Computed values

formula & theory & result \\
\hline
InGaP$_2$(100) [P$\bar{4}$m2] [zincblende (110)] on a zinc selenide (110) [F$\bar{4}$3m] substrate & r²SCAN+rVV10 & ideal work of separation (W$_{sep}$) 1.46 J/m²; shortest interatomic distance across the interface 2.31 angstrom; interfacial dipole 0.157 eV \\
Ge$_4$As$_2$Te$_7$(0001) [R$\bar{3}$m] on a BaPdS$_2$(110) [Cmcm] substrate & r²SCAN+rVV10 & ideal work of separation (W$_{sep}$) 0.35 J/m²; shortest interatomic distance across the interface 3.40 angstrom \\
Fm-3m AgCl(100) on Fm-3m MgSe(100) & r²SCAN+rVV10 & ideal work of separation (W$_{sep}$) 0.930 J/m²; shortest interatomic distance across the interface 2.69 angstrom; interfacial dipole 0.0439 eV \\
zirconium carbide (100) [Fm$\bar{3}$m] on a hafnium(10$\bar{1}$0) [P6$_3$/mmc] substrate & r²SCAN+rVV10 & ideal work of separation (W$_{sep}$) 3.39 J/m²; shortest interatomic distance across the interface 2.23 angstrom; work function difference (ZrC minus Hf) 0.05 eV \\